Crystal & Symmetry & Functional & Remark & Result \\
\hline
LiCo$_2$Cl$_6$ & C2/c, no. 15 & r²SCAN+U+rVV10 & - & unit cell volume (36 atoms) 816.1 Å³ \\
W$_2$TiVSe$_8$ & Cmm2, no. 35 & DFT-PBEsol & - & unit cell volume (Z = 2) 506.1 Å³ \\
MnGa$_2$ & P$\bar{1}$, no. 2 & DFT-r2SCAN & - & unit cell volume 90.66 Å³; number of formula units Z 2 \\
Ga2ScAlO6 & P1 & DFT-r2SCAN & - & unit cell volume 215.6 Å³; number of atoms in the cell 20; volume per atom 10.78 Å³ \\
SnGeO$_4$ & Cmmm, no. 65 & DFT-PBEsol & - & unit cell volume 129.5 Å³; number of formula units Z 2 \\
LuYAl2O6 & P-3m1 & DFT-PBEsol & - & unit cell volume (10 atoms) 113.7 Å³; volume per atom 11.37 Å³ \\
Y$_4$Pd$_3$Pt & Pmm2, no. 25 & DFT-r2SCAN & - & unit cell volume 178.1 Å³; number of formula units Z 1 \\
BaSr2Sc6Zr6Sb6S3 & Immm & DFT-r2SCAN & - & unit cell volume (48 atoms) 1176 Å³ \\
Au$_2$AgGa$_2$ & P$\bar{3}$m1, no. 164 & HISS & doubtful: it relaxed to a cell whose proportions differ from the given one's by over 8% & unit cell volume (5 atoms) 94.09 Å³ \\
Ti$_5$Ru$_4$Pd & P4/mmm, no. 123 & PET-OMat-S (machine-learned potential) & - & unit cell volume (10 atoms) 148.7 Å³; volume per atom 14.87 Å³ \\
AlAs & P4$_2$/mnm, no. 136 & DFT-PBEsol & - & unit cell volume 191.7 Å³; number of formula units Z 4 \\
NaV2O4 & C2/c & DFT-r2SCAN & - & unit cell volume (Z = 4) 330.7 Å³; volume per atom 11.81 Å³ \\
Sn2ScTaO6 & Amm2 & DFT-PBE & - & unit cell volume 285.0 Å³; number of atoms in the cell 20 \\
RhTa$_2$S$_6$ & C2/m, no. 12 & rev-vdW-DF2 & - & unit cell volume 342.9 Å³; number of atoms in the cell 18 \\
Rh$_3$As$_2$ & P$\bar{3}$m1, no. 164 & rMS-RPBEl & - & unit cell volume (Z = 1) 77.30 Å³ \\
RuFe$_2$AlC & P4/mmm, no. 123 & optPBE-vdW & - & unit cell volume 58.09 Å³; number of atoms in the cell 5 \\